DFT results

Sr3Cu2Sc2O5S2(101) surface [I4/mmm, #139] (S-terminated, with Cu beneath, from the bulk band edges) was studied in HSE06, where its surface electron affinity equals 1.0 eV.
InSbSe [Pnma, #62] was studied in a learned potential, on slabs that it relaxed and DFT didn't, where its mean surface energy of the equilibrium shape, from slabs that a learned potential relaxed and DFT didn't equals 0.62 J/m², its share of the equilibrium shape on its main form of face, from slabs that a learned potential relaxed and DFT didn't equals 23 %, its flatness of the equilibrium shape, from slabs that a learned potential relaxed and DFT didn't equals 1.42, its elongation of the equilibrium shape, from slabs that a learned potential relaxed and DFT didn't equals 1.04 and its sphericity of the equilibrium shape, from slabs that a learned potential relaxed and DFT didn't equals 0.927.